Computed values

r2SCAN+rVV10 predicts that LaCmCl<sub>6</sub> in P-6 has a splitting between the top valence band and the next same-spin band of 0.00 eV.
r2SCAN+U gives Bi2CoO5 in C2/c a splitting between the top valence band and the next same-spin band of 0.00 eV.
r2SCAN+U gives SrCaV<sub>2</sub>O<sub>6</sub> in Pmc2<sub>1</sub> a splitting between the top valence band and the next same-spin band of 0.00 eV.
r²SCAN gives güggenite (Cu<sub>2</sub>MgO<sub>3</sub>) a splitting between the top valence band and the next same-spin band of 0.00 eV.